r2SCAN gives V2MnAg2Se6 in C2/m a ΔH_f of -0.64 eV per atom.

PET-MAD-S 1.6 (machine-learned potential) predicts that Sn2S5 in C2/m has a ΔH_f of -0.05 eV per atom.